CrInMgO4 (P4122)
functional: r²SCAN+U and HSE06
maximum TSM electromechanical coupling k²: 0.0 %
maximum clamped-film piezoelectric constant e31,f: 0.03 C/m2
largest energy harvesting figure of merit e31,f²/ε: 0.01 GPa

Na2CdGe2S6 (Cc)
functional: DFT (r2SCAN)
maximum TSM electromechanical coupling k²: 7.1 %
maximum clamped-film piezoelectric constant e31,f: 0.29 C/m2
largest energy harvesting figure of merit e31,f²/ε: 0.98 GPa